DFT results

compound  space group  theory  result
Cs2GeI2Br2  I4/mmm  r2SCAN+rVV10  V_zz(Br) 30.1 ×10²¹ V/m²; EFG asymmetry parameter η at the Br site 0.11; magnitude of the Br quadrupole coupling constant 225 MHz; max. NQR freq. (Br) 113 MHz
Rb2SiTeSeS  C2/m  r2SCAN+rVV10  V_zz(S) -12.8 ×10²¹ V/m²; EFG asymmetry parameter η at the S site 0.55; magnitude of the S quadrupole coupling constant 21.4 MHz; max. NQR freq. (S) 11.2 MHz